[PET-MAD-S 1.6+D3(BJ) (machine-learned potential)] hafnium tin sulfide (HfSn₃S₈) (Cm): volume of the conventional unit cell = 550.1 Å³, number of formula units Z = 2
[DFT-r2SCAN] cobalt palladium nitride (Co₁₂Pd₄N₃) (I4/mmm): conventional cell volume = 421.4 Å³, number of atoms in the cell = 38, volume per atom = 11.09 Å³
[DFT-HSE06] CaYCuS3 (Cmcm): volume of the conventional unit cell (24 atoms) = 498.0 Å³
[DFT-r2SCAN] Y2WO6 (P212121): volume of the conventional unit cell = 933.8 Å³, number of formula units Z = 8, volume per atom = 12.97 Å³
[MACE-MPA-0 (machine-learned potential)] ordered Hf₀.₅Zr₀.₅N (P3m1): cell volume V = 191.4 Å³, number of atoms in the cell = 16
[r2SCAN+rVV10] Ra₂PdHO₂ (Immm): volume of the conventional unit cell (12 atoms) = 218.6 Å³
[rev-vdW-DF2] zirconium iodide (ZrI₂) (P6₃/mmc): unit-cell volume = 184.4 Å³, number of formula units Z = 2
[DFT-PBE] intermetallic PdPt₄Ga₃ (Pbam): unit cell volume = 244.0 Å³, number of atoms in the cell = 16, volume per atom = 15.25 Å³
[DFT-r2SCAN] titanium platinum antimonide (Ti₅PtSb₃) (P6₃/mcm): conventional cell volume = 325.6 Å³, number of formula units Z = 2
[DFT (LDA)] magnesium sulfide (MgS) (P4₂/mnm): volume of the conventional unit cell = 182.9 Å³, number of formula units Z = 4
[DFT-r2SCAN] tungsten ruthenium carbide (W₂RuC) (P6₃/mmc): cell volume = 202.6 Å³, number of atoms in the cell = 16
[PET-OMat-S (machine-learned potential)] CuAlSnSe4 (I-4): cell volume = 361.4 Å³, number of atoms in the cell = 14
[r2SCAN+rVV10] calcium cadmium oxide (Ca₃CdO₄) (P3̄m1): unit cell volume (Z = 3) = 322.3 Å³
[DFT-r2SCAN] intermetallic Ni₂Rh₂Ga₃Sn₂ (P4/nmm): cell volume (18 atoms) = 276.3 Å³, volume per atom = 15.35 Å³
[MS0] magnesium lanthanum bismuth oxide (Mg₂LaBiO₆) (R3): cell volume V (hexagonal axes) = 378.7 Å³, number of atoms in the cell = 30
[r2SCAN+rVV10] sodium lithium gallium telluride (Na₃LiGa₄Te₈) (P4̄): volume of the unit cell = 518.7 Å³, number of formula units Z = 1
[DFT-r2SCAN] intermetallic PdAgAu₆ (P4/mmm): unit cell volume = 137.0 Å³, number of atoms in the cell = 8, volume per atom = 17.13 Å³
[DFT-HSE06] CaMgZnAl (F-43m): conventional cell volume = 344.5 Å³, number of atoms in the cell = 16
[r2SCAN+D3(BJ)] Hf₂S₃Se (Pm): cell volume V = 138.8 Å³, number of formula units Z = 1
[r2SCAN+D3(BJ)-ATM] intermetallic RhPtZnSn (Pmmm): conventional cell volume = 61.68 Å³, number of formula units Z = 1, volume per atom = 15.42 Å³
[r2SCAN+SOC] CuPdAg4 (C2/m): unit cell volume (Z = 2) = 190.9 Å³
[r2SCAN+rVV10] C₆H₁₀CuLi₂O₁₁ (P1̄): conventional cell volume (Z = 2) = 547.2 Å³
[r2SCAN+rVV10] CrSeCl (Pmma): volume of the conventional unit cell = 126.7 Å³, number of formula units Z = 2
[DFT-r2SCAN] Sm(SO₄)(OH) (P2₁/c): volume of the unit cell = 356.2 Å³, number of formula units Z = 4
[DFT-PBEsol] intermetallic BaSc₂Ag₃ (P4/mmm): unit cell volume (6 atoms) = 135.9 Å³
[r2SCAN+rVV10] strontium lead tin telluride (Sr₂PbSnTe₄) (R3̄m): unit cell volume (hexagonal axes, 24 atoms) = 848.2 Å³, volume per atom = 35.34 Å³
[DFT-PBEsol] Co5Ag2Cu (P3m1): volume of the unit cell = 97.59 Å³, number of atoms in the cell = 8
[DFT-PBEsol] Co₅Ni₂Si₂Ge₂ (P3m1): conventional cell volume = 124.6 Å³, number of formula units Z = 1
[DFT (LDA)] vanadium selenide (VSe₂) (P3̄m1): unit cell volume = 55.49 Å³, number of formula units Z = 1, volume per atom = 18.50 Å³
[PBEsol+D3(BJ)] K2SnCl4I2 (I4/mmm): cell volume V = 538.4 Å³, number of formula units Z = 2
[DFT-PBE] BaSnO₂Se (P4/mmm): unit-cell volume (Z = 1) = 99.99 Å³
[DFT-r2SCAN] sodium lithium molybdenum oxide (NaLi₂MoO₄) (P4̄2₁m): conventional cell volume = 146.8 Å³, number of formula units Z = 2